Computed values

wolframite-type gallium niobate by GW (G0W0 from PBEsol) → calculated energy gap 4.77 eV
BaCdS2 (Pnma), hole carriers by HSE06 with spin–orbit coupling → absolute Seebeck coefficient S(T = 300 K) at doping level N = 1e+18 cm⁻³ 605 μV K⁻¹, absolute Seebeck coefficient S(T = 300 K) at doping level N = 1e+19 cm⁻³ 408 μV K⁻¹, absolute Seebeck coefficient S(T = 300 K) at doping level N = 1e+20 cm⁻³ 222 μV K⁻¹, absolute Seebeck coefficient S(T = 300 K) at doping level N = 1e+21 cm⁻³ 67 μV K⁻¹
IrSnSr (C2/m) by DFT-r2SCAN → C11 70.0 GPa, C12 52.5 GPa, C13 30.6 GPa, C22 110 GPa, C23 24.6 GPa, C33 86.6 GPa
O5ReY2 (I4/m) by DFT-r2SCAN → Y 4d electron count per atom (filled states) 1.1, centroid of the occupied Y 4d PDOS (E_VBM = 0) -3.84 eV, Re 5d electron count per atom (filled states) 4.6, centroid of the occupied Re 5d PDOS (E_VBM = 0) -4.41 eV, O 2p electron count per atom (filled states) 4.9, centroid of the occupied O 2p PDOS (E_VBM = 0) -3.38 eV